## monoclinic HfMnAu₄ [C2/m]
r²SCAN results
stiffness coefficient c11: 248 GPa
stiffness coefficient c12: 121 GPa
stiffness coefficient c13: 107 GPa
stiffness coefficient c22: 173 GPa
stiffness coefficient c23: 134 GPa
stiffness coefficient c33: 181 GPa

## monoclinic Ca₂GaTaO₆ [C2/m]
r²SCAN results
stiffness coefficient c44: 86.3 GPa
stiffness coefficient c55: 96.4 GPa
stiffness coefficient c66: 80.8 GPa
stiffness coefficient c15: -12.1 GPa
stiffness coefficient c25: -4.4 GPa
stiffness coefficient c35: -20.5 GPa

## Cd2ZnTe2Se [Cmc21]
r2SCAN+rVV10 and r2SCAN results
stiffness coefficient c44: 14.0 GPa
stiffness coefficient c55: 14.0 GPa
stiffness coefficient c66: 15.9 GPa

## triclinic C₁₁H₁₁NOS₂ [P1̄]
r2SCAN+rVV10 results
stiffness coefficient c11: 29.7 GPa
stiffness coefficient c12: 9.1 GPa
stiffness coefficient c13: 10.8 GPa
stiffness coefficient c22: 17.0 GPa
stiffness coefficient c23: 9.0 GPa
stiffness coefficient c33: 18.9 GPa

## tetragonal Ta₄ZnSi [I422]
r²SCAN results
stiffness coefficient c11: 360 GPa
stiffness coefficient c12: 152 GPa
stiffness coefficient c13: 134 GPa
stiffness coefficient c33: 376 GPa
stiffness coefficient c44: 168 GPa
stiffness coefficient c66: 144 GPa

## LiI [Fm-3m]
r2SCAN+rVV10 results
stiffness coefficient c11: 40.8 GPa
stiffness coefficient c12: 13.6 GPa
stiffness coefficient c44: 16.4 GPa
lab value: C11 28.5 GPa (rock salt, single crystal), C12 14.21 GPa (NaCl structure, single crystal, 298 K, adiabatic, ultrasonic), C44 14.07 GPa (NaCl type, single crystal, 295 K)

## monoclinic Ba₂NbN₃ [C2/c]
r²SCAN results
stiffness coefficient c44: 23.4 GPa
stiffness coefficient c55: 38.3 GPa
stiffness coefficient c66: 19.4 GPa
stiffness coefficient c15: -10.3 GPa
stiffness coefficient c25: -8.2 GPa
stiffness coefficient c35: -3.7 GPa

## monoclinic Sc₃Co₂Sn₄ [C2/m]
r²SCAN results
stiffness coefficient c11: 117 GPa
stiffness coefficient c12: 71.9 GPa
stiffness coefficient c13: 42.3 GPa
stiffness coefficient c22: 157 GPa
stiffness coefficient c23: 42.6 GPa
stiffness coefficient c33: 158 GPa

## tetragonal Tl₄PbSe₃ [I4/mcm]
r2SCAN+rVV10 results
stiffness coefficient c11: 63.6 GPa
stiffness coefficient c12: 28.7 GPa
stiffness coefficient c13: 27.9 GPa
stiffness coefficient c33: 55.7 GPa
stiffness coefficient c44: 20.6 GPa
stiffness coefficient c66: 18.4 GPa

## Cu4O(AsO4)2 [P-1]
r²SCAN results
stiffness coefficient c24: 9.0 GPa
stiffness coefficient c25: -9.4 GPa
stiffness coefficient c26: -7.8 GPa
stiffness coefficient c34: 3.9 GPa
stiffness coefficient c35: -15.4 GPa
stiffness coefficient c36: 0.7 GPa

## orthorhombic BaSr₂RuO₅ [Immm]
r²SCAN results
stiffness coefficient c44: 61.8 GPa
stiffness coefficient c55: 54.4 GPa
stiffness coefficient c66: 28.7 GPa

## MgCu2Au [Pmmn]
r²SCAN results
stiffness coefficient c44: 40.8 GPa
stiffness coefficient c55: 16.5 GPa
stiffness coefficient c66: 32.9 GPa